Simulation summary

* GaIn5As4Sb2 in C222: MACE-MPA-0+D3(BJ) (machine-learned potential) unit cell volume (Z = 2) 711.9 Å³
* ordered LaSe0.5S1.5 in Pc: HSE06 unit-cell volume 284.3 Å³, number of atoms in the cell 12